DFT results

r²SCAN gives Ti6IrGa5 [Immm, no. 71] a plasma frequency of 2.38 eV, a rms Fermi velocity of 2.26 ×10⁵ m/s, a resistivity times mean free path of 21.4 ×10⁻¹⁶ Ω m², a lowest plasma frequency of 1.81 eV, a highest plasma frequency of 2.76 eV and a resistivity times mean free path along best axis of 15.7 ×10⁻¹⁶ Ω m². r²SCAN gives CaMg30ZnO32 [P4/mmm, no. 123] a mean Bader basin volume (Ca) of 9.8 Å³, a mean Bader basin volume (Mg) of 4.5 Å³, a mean Bader basin volume (Zn) of 8.4 Å³ and a mean Bader basin volume (O) of 14.1 Å³. r²SCAN gives Sr2Ag3AuZn4 [P-4m2] an interband ε2 (0.5 eV) of 59, an interband ε2 (0.75 eV) of 40, an interband ε2 (1 eV) of 35, an interband ε2 (1.25 eV) of 33, an interband ε2 (1.5 eV) of 20 and an interband ε2 (2 eV) of 12. AK13 gives SrBaMgPAs [Cmc21, no. 36] a hole mass (harmonic mean over directions) of 0.830 m_e. r²SCAN gives BaLaSi4N7 [P63mc, no. 186] (evaluated at temperature T = 300 K) a lattice thermal conductivity of 3.5 W/(m K), an isotopically pure lattice thermal conductivity of 3.6 W/(m K), a lattice thermal conductivity in 100 nm grains of 2.5 W/(m K), a lattice thermal diffusivity of 1.7 mm²/s, an isochoric heat capacity of 2.10 MJ/(m³ K) and a heat capacity weighted anharmonic linewidth percent of frequency of 2.1. r²SCAN predicts that Y4Ir3Ag [R-3m, no. 166] has an electrons per atom (filled shells, Y 4d) of 2.1, a band centre from the Fermi level (filled shells, Y 4d) of -2.62 eV, an electrons per atom (filled shells, Ir 5d) of 8.1, a band centre from the Fermi level (filled shells, Ir 5d) of -2.46 eV, an electrons per atom (filled shells, Ag 4d) of 9.7 and a band centre from the Fermi level (filled shells, Ag 4d) of -5.51 eV. r2SCAN+U gives BaLaFeO4 [I4mm, no. 107] an energy above hull of 33 meV/atom and a density of 6.50 g/cm³. HSE06 gives S substituting for O in Sn2O3 [R-3, no. 148] a transition level above valence band (0/-2) of 2.75 eV and a transition level below conduction band (0/-2) of 0.47 eV. r²SCAN gives Hf2Ni3Zn2 [R-3m] a field gradient Vzz (Hf) of 25.3 ×10²¹ V/m², a field gradient's asymmetry (Hf) of 0.00, a quadrupole coupling size (Hf) of 2065 MHz, a highest NQR line (Hf) of 442 MHz, a field gradient Vzz (Zn) of -4.35 ×10²¹ V/m² and a field gradient's asymmetry (Zn) of 0.00. G0W0+BSE gives Ba3Sn2GeF18 [R32] a binding energy of the lowest direct exciton of 2.685 eV, an energy of the lowest bright exciton of 8.013 eV, an onset of strong absorption (10 per μm) of 7.847 eV, a reflectance at 589 nm of 3.078 %, a refractive index at 589 nm of 1.425 and a refractive index at 193 nm of 1.528. r2SCAN+U gives Li2Fe3VO8 [R-3m, no. 166] a distance to the next valence band of its spin of 0.17 eV. HSE06 predicts that interstitial Te in ordered ZnTe0.5Se0.5 [Cm, no. 8] (remark: further charges may be stable) has a transition level above valence band (+2/0) of 0.46 eV and a transition level below conduction band (+2/0) of 1.64 eV. r2SCAN+rVV10 shifted to the HSE06 gap predicts that CuRe2O8·4H2O [P-1] has a refractive index at long wavelengths of 1.72, an electronic permittivity of 2.96, a refractive index at 589 nm of 1.74, a birefringence at long wavelengths of 0.038, a birefringence at 589 nm of 0.040 and a Abbe number of 50. BEEF-vdW predicts that Ag2HgSnS3Te [Cm, no. 8] (remark: doubtful: it includes the strain energy of another functional's geometry) has a formation energy of -0.19 eV/atom. r²SCAN predicts that the (010) surface of SrUO4 [Pbcm] has a surface energy of 0.93 J/m2. r²SCAN gives La2MgPt4Sb3 [P-4m2, no. 115] a resistivity times mean free path along worst axis of 26.8 ×10⁻¹⁶ Ω m². r²SCAN gives Rh2Pt2Cu [C2/m] an elastic constant (C46) of 4.5 GPa. r2SCAN+rVV10 gives rhombohedral YOF (0001)/monoclinic YNbO4 (22-1) a work of separation of 1.85 J/m², a shortest distance across of 2.26 Å and an interface dipole of -0.35 eV. PBEsol predicts that MgCdHg2Te4 [Pm, no. 6] (remark: doubtful: the gap is so narrow that the bands may be inverted) has a hole mass (harmonic mean over directions) of 0.097 m_e. r²SCAN predicts that LiSm2IrO6 [P21/c, no. 14] has an elastic constant (C11) of 191 GPa, an elastic constant (C12) of 98.7 GPa, an elastic constant (C13) of 91.3 GPa, an elastic constant (C22) of 180 GPa, an elastic constant (C23) of 109 GPa and an elastic constant (C33) of 222 GPa. r²SCAN gives Cu2MnTe2 [F-43m, no. 216] an electrons per atom (filled shells, Te 5p) of 4.8 and a band centre from the valence band top (filled shells, Te 5p) of -3.78 eV. r2SCAN with HSE06 band edges predicts that Er substituting for Y in Y3ScO6 [Cmc21, no. 36] (8b site (0.2, 0.39, 0.05), under growth conditions most favorable to the defect) has a formation energy with Fermi level at valence band top (charge 0) of 0.11 eV. revTPSS predicts that Cu2SiS2Te [Imm2, no. 44] (under an applied pressure of 16 GPa) has a theoretical smallest direct gap of 0.960 eV. r2SCAN+rVV10 gives a-(Sn0.78Ge0.22)O2 (remark: a learned potential made the glass; this method failed its lab check; its conductivities tend to be low) a Allen-Feldman thermal conductivity (100 K) of 0.409 W/(m K), a Allen-Feldman thermal conductivity (150 K) of 0.545 W/(m K), a Allen-Feldman thermal conductivity (200 K) of 0.640 W/(m K), a Allen-Feldman thermal conductivity (250 K) of 0.708 W/(m K), a Allen-Feldman thermal conductivity (400 K) of 0.816 W/(m K) and a Allen-Feldman thermal conductivity (500 K) of 0.849 W/(m K). r²SCAN predicts that CaAu2Ga2 [I4/mmm] has a bulk modulus of 81 GPa. r²SCAN gives ScMgHfFe [P4mm, no. 99] a mean interband ε2 from 800 to 2500 nm of 35. r²SCAN predicts that HgInF [P4/nmm, no. 129] has a mean Bader basin volume (Hg) of 29.9 Å³, a mean Bader basin volume (In) of 21.8 Å³ and a mean Bader basin volume (F) of 13.4 Å³. PBEsol predicts that ordered Ge0.75Si0.25O2 [Cmmm, no. 65] (remark: without LO-TO splitting) has a highest zone-center phonon of 845 cm-1. the study of adsorption in HSE06 (starting from r2SCAN's structures) gives the (100) surface of BiAuTe [P213, no. 198] an adsorption energy of COOH by HSE06 of 0.02 eV, an adsorption energy of HCOO by HSE06 of -0.73 eV and an adsorption energy of COOH less that of HCOO by HSE06 of 0.74 eV. r²SCAN gives SrSm2Al2O7 [I4/mmm] (at 300 K) a cubic forces at classical thermal displacements percent of harmonic of 11, a four phonon percent of heat carrying phonons scattering of 15 and a tunnelling percent of conductivity of 10. r2SCAN+rVV10 with HSE06 band edges predicts that the polar orthorhombic hafnia-structured HfO2 (100)–Ni (001) interface has an electron barrier of 2.07 eV. Experiment gives Ni on HfO2 a Schottky barrier for electrons of 3.4 eV (ALD film on (100) Si, internal photoemission). r2SCAN+D3(BJ) predicts that 3R-NbSe2 has a formation energy of -0.98 eV/atom.